Simulation summary

spin-polarised G₀W₀@r2SCAN (with r2SCAN+U's spin-orbit coupling added) predicts that Ca₂TaMoO₆ (P2₁/m, #11) (start: r²SCAN) has a r2SCAN+G0W0 band gap with SOC of 1.87 eV, an energy separation between spin-up and spin-down conduction band minima from single-shot GW on r2SCAN with SOC of 0.00 eV and an energy of the lowest unoccupied d level above the conduction band minimum (G0W0 on r2SCAN, with SOC) of 0.00 eV.
spin-polarised G₀W₀@r2SCAN (with r2SCAN+U's spin-orbit coupling added) predicts that RbFeSiO₄ (P31c, #159) (start: r²SCAN) has a r2SCAN+G0W0 band gap with SOC of 5.24 eV, an energy separation between spin-up and spin-down conduction band minima from single-shot GW on r2SCAN with SOC of 0.00 eV and an energy of the lowest unoccupied d level above the conduction band minimum (G0W0 on r2SCAN, with SOC) of 0.00 eV.